First-principles data

compound  symmetry  method  cell volume V [Å³]  number of atoms in the cell
Cu2MgSiS2TeSe  P1  DFT-r2SCAN  171.7  8